Nb2Ru (I4/mcm) was studied in DFT (LDA), where its cell volume equals 196.9 Å³, its number of atoms in the cell equals 12 and its volume per atom equals 16.41 Å³. Within DFT (PBE), Pb3SnTi2O9 (P4mm) is found to have a cell volume (Z = 1) of 217.5 Å³ and a volume per atom of 14.50 Å³. tetragonal ordered Cs₁.₅K₀.₅LiPO₄ (P-4) was studied in DFT (r2SCAN), where its cell volume (16 atoms) equals 254.7 Å³. orthorhombic PbRhHf (Pnma) was studied in DFT (r2SCAN), where its cell volume (Z = 4) equals 242.5 Å³. Within r2SCAN+rVV10, trigonal IrIn₃₆Te₁₈Se₁₇ (P3m1) is found to have a cell volume of 2269 Å³, a number of atoms in the cell of 72 and a volume per atom of 31.52 Å³. Within PET-OMAD-S (machine-learned potential), trigonal AlGa₃N₃Sb (P3m1) is found to have a cell volume (Z = 1) of 116.2 Å³. monoclinic Sb₄SeTe₅ (C2/m) was studied in PW91, where its cell volume equals 667.2 Å³ and its number of formula units Z equals 2. monoclinic In₃NiCo₂ (C2/m) was studied in HISS+SOC, where its cell volume (12 atoms) equals 198.0 Å³ and its volume per atom equals 16.50 Å³. Within DFT (r2SCAN), monoclinic W₂CuHoO₈ (P2/c) is found to have a cell volume of 289.9 Å³ and a number of atoms in the cell of 24. Within DFT (r2SCAN), tetragonal NiCoTa₄ (I422) is found to have a cell volume (12 atoms) of 184.4 Å³. orthorhombic ScY₂N₃ (Immm) was studied in hybrid DFT (HSE06), where its cell volume (Z = 2) equals 161.9 Å³ and its volume per atom equals 13.49 Å³. Within MACE-MPA-0 (machine-learned potential), monoclinic ZnMgSi₂N₄ (P2₁) is found to have a cell volume of 172.0 Å³ and a number of formula units Z of 2.